Simulation summary

Task: estimate the DFT-PBEsol result for CrAu4 in C2/m.
Answer: unit cell volume 164.4 Å³ and number of atoms in the cell 10

Q: What does DFT-r2SCAN give for MnPtRhZn in F-43m, #216?
A: The unit cell volume is 224.0 Å³ and the number of formula units Z is 4.

Q: What does MACE-MPA-0 (machine-learned potential) give for PtY2Zn in P4/mmm, #123?
A: The cell volume (Z = 1) is 88.22 Å³.

Task: estimate the DFT-HSE06 result for Pb3BeO4 in P-3.
Answer: volume of the unit cell (Z = 2) 286.1 Å³

Q: What does DFT-HSE06 give for RbNa2P in R-3m?
A: The cell volume V (hexagonal axes, Z = 3) is 356.3 Å³.

Q: What does CHGNet 0.3.0 (machine-learned potential) give for rock-salt lanthanum monoselenide?
A: The unit cell volume is 228.4 Å³ and the number of formula units Z is 4.

Q: What does PET-OMat-S (machine-learned potential) give for AlAs3Ga4N2 in R3m, #160?
A: The unit cell volume (hexagonal axes) is 557.3 Å³ and the number of formula units Z is 3.

Task: estimate the DFT-PBE result for B2 LiMg.
Answer: unit cell volume (Z = 1) 40.37 Å³

Q: What does PET-OMat-S (machine-learned potential) give for Ta2MoIr in P4/mmm?
A: The cell volume V (4 atoms) is 66.53 Å³ and the volume per atom is 16.63 Å³.

Q: What does DFT-r2SCAN give for GeTe3Y in P21/m, #11?
A: The unit cell volume (Z = 2) is 331.6 Å³.

Q: What does DFT-HSE06 give for BeSe in P63/mmc?
A: The cell volume V (4 atoms) is 58.26 Å³.

Q: What does DFT-r2SCAN give for Mg4RhPtIn2 in P-6m2?
A: The unit cell volume is 155.4 Å³ and the number of formula units Z is 1.

Task: estimate the DFT-r2SCAN result for MoTi3V in R3m, #160.
Answer: conventional cell volume (hexagonal axes, Z = 3) 242.9 Å³ and volume per atom 16.19 Å³

Q: What does MACE-MPA-0 (machine-learned potential) give for Au2CZr2 in R-3m, #166?
A: The volume of the conventional unit cell (hexagonal axes, Z = 3) is 265.6 Å³.

Task: estimate the rev-vdW-DF2 result for O2STeZr2 in Cm, #8.
Answer: cell volume V 440.1 Å³, number of formula units Z 4 and volume per atom 18.34 Å³

Q: What does DFT (LDA) give for magnesium tin nitride (MgSnN2) in R3m, #160?
A: The volume of the unit cell (hexagonal axes) is 164.1 Å³, the number of atoms in the cell is 12 and the volume per atom is 13.67 Å³.